the study of a defect in HSE06 (with r2SCAN's lattice and size correction) predicts that Cl on O's site in Sc2GaAlO6 in P21/c has a defect acceptor charge transition level (CTL) relative to E_V from the HSE06 hybrid functional of 6.27 eV, an ionisation energy of the defect's deepest level with respect to the nearer band edge (HSE06) of 0.72 eV and a chlorine donor binding energy below the conduction band edge with the HSE06 hybrid functional of 0.72 eV.